Task: estimate the Boltzmann equation in r2SCAN result for monoclinic calcium lanthanum ruthenium oxide Ca2LaRuO6 in #7 (remark: without scattering by spins).
Answer: ratio of the best direction's lattice thermal conductivity to the worst's at 300 K by the Boltzmann equation in r2SCAN 1.03, lattice thermal conductivity in its worst direction at 300 K by the Boltzmann equation in r2SCAN 2.12 W/(m K) and mean lattice thermal conductivity in r2SCAN at 300 K 2.16 W/(m K)

Task: estimate the r²SCAN result for the (10-1) surface of BaNbF7 in P21/m (ending in F over 2 F, F, Nb, Ba and 2 F, from the bulk band edges).
Answer: surface ionization energy 9.7 eV

Task: estimate the r²SCAN result for HfMnB4 in Pbam.
Answer: sizes of spin moments (with spin-orbit coupling, Mn) 1.64 μB

Task: estimate the revTPSS result for Cu2VTeS3 in Cm.
Answer: density of states within about 0.2 eV of the Fermi level 0.558 states/eV per atom